Crystal & Symmetry & Case & Method & Result \\
\hline
La$_2$PtIn$_8$ intermetallic & P4/mmm & - & r2SCAN meta-GGA & electrons per atom (filled shells, In 5s) 1.1; band centre from the Fermi level (filled shells, In 5s) -5.46 eV; electrons per atom (filled shells, In 5p) 1.8; band centre from the Fermi level (filled shells, In 5p) -2.97 eV \\
tricopper silicide & I4/mmm & - & r2SCAN meta-GGA & resistivity times mean free path along worst axis 8.28 ×10⁻¹⁶ Ω m² \\
cesium gold hydride (Cs$_3$AuH$_4$) & Imm2 & - & r2SCAN+rVV10 & hole mass (along c) 1.2 m_e; hole mass (along a) 1.3 m_e; hole mass (along b) 1.5 m_e \\
pyrite-type palladium(II) fluoride & - & - & HSE06 hybrid DFT & calculated least direct gap 3.16 eV \\
cesium nickel chloride (Cs$_3$NiCl$_7$) & P4/mbm & - & r2SCAN+U+rVV10 & energy above hull 97 meV/atom; density 3.56 g/cm³ \\
CoCuAl intermetallic & I4mm & - & OFR2 & density of states within about 0.2 eV of the Fermi level 0.465 states/eV per atom; mean Fermi velocity 4.040 10⁵ m/s \\
PaI$_4$F & I4/m & - & r2SCAN+rVV10 shifted to the HSE06 gap & refractive index at 589 nm (across c) 2.53; refractive index at 589 nm (along c) 1.87 \\
bismuth tetroxide & Pnna & (010) face, outermost layer half a layer of Bi, subsurface O & r2SCAN meta-GGA & outer atoms move out from slab middle (Bi) -0.67 Å \\